First-principles data

formula, space group, theory, volume-normalised absorption cross-section of a small spherical particle in water over 400–700 nm [μm²/μm³], volume-normalised absorption cross-section of a small spherical particle in water over 700–1350 nm [μm²/μm³]
CoSi4, "I4/mmm, #139", DFT (r2SCAN), 12, 4.1
ordered W0.8Mo0.2, "I4/m, #87", DFT (r2SCAN), 10, 5.4
Cu2HgSnTe2S2, Fmm2, r2SCAN+rVV10, 9.2, 4.0
AlMo, "P4/nmm, #129", DFT (r2SCAN), 5.2, 4.0
CuHfZn4, "P4/mmm, #123", DFT (r2SCAN), 15, 4.4
Bi2Rb2SSc2, "I4/mmm, #139", r2SCAN+rVV10, 15, 4.2
BiSc6Te5, "C2/m, #12", r2SCAN+rVV10, 15, 18
AgPd12Y3, "P4/mmm, #123", DFT (r2SCAN), 11, 7.4